First-principles data

Q: What does optB86b-vdW give for SnGeS$_3$ in P2$_1$/c?
A: The E$_{form}$ is -0.43 eV/atom.